Simulation summary

| crystal | space group | method | density of electronic states at εF [per eV per atom] |
|---|---|---|---|
| Cu5Au6Sb | P2/m, no. 10 | DFT-r2SCAN | 0.28 |
| SrAlSi | I41md, no. 109 | DFT-r2SCAN | 0.41 |
| Ni3Pd2Pt6 | P-1 | DFT-r2SCAN | 0.88 |
| Ba2Ga3Ge | Fmmm, no. 69 | DFT-r2SCAN | 0.33 |
| Nb2(PO4)3 | Pbcn, no. 60 | DFT-r2SCAN | 0.18 |
| Hf3Ir2Au3 | P-62m, no. 189 | DFT-r2SCAN | 0.47 |
| LaCu5P3 | Cmcm, no. 63 | DFT-r2SCAN | 0.25 |
| Y8MgC4 | C2/m, no. 12 | DFT-r2SCAN | 0.49 |
| Ti4NiZn | P4/mmm, no. 123 | DFT-r2SCAN | 0.69 |
| RbAg5Se3 | P4/nbm, no. 125 | DFT-r2SCAN | 0.055 |
| TaMnZn | R-3m, no. 166 | DFT-r2SCAN | 0.60 |
| La14ZnIn | P4/mmm, no. 123 | DFT-r2SCAN | 1.01 |
| BaCu3Ga2 | Cmcm | DFT-r2SCAN | 0.44 |
| SrAg | Pnma, no. 62 | DFT-r2SCAN | 0.52 |
| Nb4SiC2S | P-6m2, no. 187 | DFT-r2SCAN | 0.42 |
| Mg6ZnCrO8 | P4/mmm, no. 123 | r2SCAN+U | 0.060 |
| Mg2Cu2Zn | C2/c, no. 15 | DFT-r2SCAN | 0.29 |
| CaPd4B | Pnma, no. 62 | DFT-r2SCAN | 0.29 |
| MnRh4Zn2Ge | P4/mmm | DFT-r2SCAN | 0.43 |
| Ba2Sr6Ni | Fm-3m, no. 225 | DFT-r2SCAN | 0.69 |
| Ba2Pt6SnGe | C2/m, no. 12 | DFT-r2SCAN | 0.27 |
| Sc5GaSn3 | P63/mcm, no. 193 | DFT-r2SCAN | 0.92 |
| rock-salt LaS | Fm-3m, no. 225 | r2SCAN+rVV10 | 0.57 |
| Ba2Ga2Ge2P | C2/m, no. 12 | DFT-r2SCAN | 0.21 |